Task: estimate the r2SCAN+D3(BJ) result for TaNaOCl<sub>4</sub> (C2).
Answer: cell volume V 313.6 Å³, number of atoms in the cell 14 and volume per atom 22.40 Å³

Q: What does PBE give for BiCuK<sub>2</sub>Br<sub>6</sub> (Fm-3m)?
A: The unit cell volume (Z = 4) is 1348 Å³ and the volume per atom is 33.70 Å³.

Q: What does r2SCAN give for Sc3Ag2Zn7 (R-3m)?
A: The conventional cell volume (hexagonal axes) is 602.6 Å³, the number of atoms in the cell is 36 and the volume per atom is 16.74 Å³.

Q: What does r2SCAN+U+rVV10 give for Cr<sub>2</sub>Cs<sub>2</sub>HCl<sub>5</sub> (Cc)?
A: The volume of the conventional unit cell (40 atoms) is 1040 Å³.

Task: estimate the PBEsol result for LiClF6 (R-3) (remark: doubtful).
Answer: volume of the conventional unit cell (hexagonal axes, 24 atoms) 408.0 Å³

Q: What does r2SCAN give for Hf2WO7 (P-1)?
A: The cell volume V is 246.6 Å³ and the number of formula units Z is 2.

Q: What does r2SCAN give for InNi<sub>2</sub>Ge (P2<sub>1</sub>/m)?
A: The unit cell volume is 121.3 Å³, the number of formula units Z is 2 and the volume per atom is 15.16 Å³.

Q: What does LDA give for TiNiSn (Amm2)?
A: The cell volume (24 atoms) is 378.3 Å³ and the volume per atom is 15.76 Å³.

Task: estimate the PBEsol result for ZnSc<sub>2</sub>N (Cmcm).
Answer: unit cell volume 235.1 Å³ and number of formula units Z 4

Task: estimate the SOGGA result for RuCu4Al5 (P4/mmm).
Answer: unit cell volume 129.2 Å³, number of atoms in the cell 10 and volume per atom 12.92 Å³

Q: What does PBEsol give for Ti<sub>2</sub>RuBi<sub>3</sub>O<sub>9</sub> (C2/m)?
A: The volume of the unit cell is 371.6 Å³ and the number of atoms in the cell is 30.

Task: estimate the r2SCAN result for BiMgK (P4/nmm).
Answer: unit cell volume (6 atoms) 201.9 Å³

Q: What does PET-OMat-S (machine-learned potential) give for full-Heusler MnCo<sub>2</sub>Sb?
A: The unit cell volume is 216.6 Å³ and the number of formula units Z is 4.

Task: estimate the r2SCAN result for V<sub>2</sub>MnBaK<sub>2</sub>O<sub>8</sub> (P-3m1).
Answer: cell volume 206.7 Å³ and number of formula units Z 1

Task: estimate the MS-B86bl result for TiCu2Sb (P4/mmm).
Answer: unit cell volume 61.11 Å³, number of atoms in the cell 4 and volume per atom 15.28 Å³

Q: What does r2SCAN give for PdCoP (P4/nmm)?
A: The volume of the conventional unit cell is 74.52 Å³ and the number of formula units Z is 2.

Q: What does r2SCAN give for Pd8Cd7AuBi2 (C2)?
A: The unit cell volume is 654.8 Å³, the number of formula units Z is 2 and the volume per atom is 18.19 Å³.

Q: What does r2SCAN give for IrV<sub>3</sub> (Fm-3m)?
A: The unit cell volume (16 atoms) is 213.9 Å³.

Q: What does PBEsol give for GeSnO<sub>4</sub> (Cmmm)?
A: The volume of the conventional unit cell is 129.5 Å³ and the number of formula units Z is 2.

Q: What does MACE-MPA-0 (machine-learned potential) give for CdMgAg<sub>4</sub>La<sub>2</sub> (P4/mmm)?
A: The volume of the unit cell is 194.7 Å³ and the number of formula units Z is 1.

Q: What does r2SCAN+rVV10 give for PbTl<sub>2</sub>SiTe<sub>4</sub> (I-42m)?
A: The unit cell volume is 529.3 Å³ and the number of formula units Z is 2.

Q: What does r2SCAN give for AgLiPdY<sub>3</sub> (I4/mmm)?
A: The volume of the unit cell is 559.1 Å³ and the number of formula units Z is 4.

Task: estimate the LDA result for Rh2Ni2Mg3In (Fmmm).
Answer: volume of the unit cell (32 atoms) 449.5 Å³

Task: estimate the rVV10 result for PtZrS<sub>4</sub> (C2/m).
Answer: unit cell volume 257.0 Å³ and number of formula units Z 2

Q: What does SevenNet-0 (machine-learned potential) give for Hf<sub>5</sub>GeN<sub>8</sub> (R-3m)?
A: The cell volume (hexagonal axes, 42 atoms) is 538.9 Å³.

Q: What does WC give for ordered LuIn<sub>1.5</sub>Al<sub>1.5</sub> (Pmm2)?
A: The cell volume V is 164.5 Å³, the number of atoms in the cell is 8 and the volume per atom is 20.56 Å³.

Q: What does vdW-DF3-opt2 give for Ti3Co2Al3 (P-62m)?
A: The volume of the conventional unit cell (Z = 1) is 115.5 Å³.

Task: estimate the r2SCAN result for Al<sub>3</sub>RhNi<sub>2</sub> (P-3m1).
Answer: cell volume (Z = 1) 74.04 Å³ and volume per atom 12.34 Å³

Task: estimate the GFN1-xTB (tight binding) result for Ru<sub>3</sub>ZrO<sub>8</sub> (Immm).
Answer: unit-cell volume (24 atoms) 260.2 Å³

Q: What does r2SCAN give for La<sub>5</sub>NSe<sub>4</sub> (I4/m)?
A: The unit cell volume (Z = 2) is 529.2 Å³.

Q: What does r2SCAN+rVV10 give for Ca3N (P-3m1)?
A: The cell volume V is 110.4 Å³, the number of atoms in the cell is 4 and the volume per atom is 27.61 Å³.

Q: What does BLYP give for YAgO (P4/nmm)?
A: The conventional cell volume (6 atoms) is 117.5 Å³ and the volume per atom is 19.58 Å³.